| formula | symmetry | system | theory | remark | result |
|---|---|---|---|---|---|
| ZrBaO₂ | #131 | - | r2SCAN | - | V/N 18.5 Å³/atom |
| RbH(100) (Fm-3m)/K₂HgO₂(001) (I4/mmm) junction | - | - | r2SCAN+rVV10 | - | work of separation 0.206 J m⁻²; shortest distance across the interface 2.74 Å; interface dipole potential 0.612 eV |
| GaNiZr | #189 | - | r2SCAN+rVV10 | - | computed band-gap energy 0.00 eV |
| CuIn3P2Te2 | P-4m2 | electrons | HSE06+SOC | - | maximum PF/τ at 300 K 2.4 ×10¹⁰ W/(m K² s); maximum PF/τ at 600 K 9.4 ×10¹⁰ W/(m K² s); maximum PF/τ at 900 K 22 ×10¹⁰ W/(m K² s) |
| Cu(111)/ML BiOI | - | - | r2SCAN+rVV10 with HSE06 band edges | this method failed a lab check: a barrier's change between two contacts, against spectra | EF − Ev at the interface 2.56 eV |
| Zn(H₂PO₄)₂·2H₂O | #14 | - | r2SCAN+rVV10 | - | 2p orbital population per O atom (occupied states) 5.0; VBM-referenced center of mass of the occupied O 2p partial DOS -3.29 eV |
| Nb₃NaCl₈ | #166 | - | r2SCAN | - | basal-plane hole effective mass 4.7 m_0; hole effective mass along the c axis 4.5 m_0 |
| NbZr₅ | #65 | - | r2SCAN | - | bare plasma frequency ωpl 4.60 eV; root-mean-square Fermi velocity 3.45 ×10⁵ m/s; ρ·λ 8.54 ×10⁻¹⁶ Ω m²; lowest Drude plasma frequency 4.02 eV; maximum plasma frequency 5.31 eV; ρλ along the most favorable axis 6.48 ×10⁻¹⁶ Ω m² |